Computed values

Rb$_2$In$_2$(Te$_4$O$_{10}$)(TeO$_3$)$_2$ (#2) | DFT (PBE) | conventional cell volume (Z = 1): 482.0 Å³ | volume per atom: 18.54 Å³
Re$_3$B$_4$ (#194) | DFT (PBEsol) | conventional cell volume: 136.9 Å³ | number of atoms in the cell: 14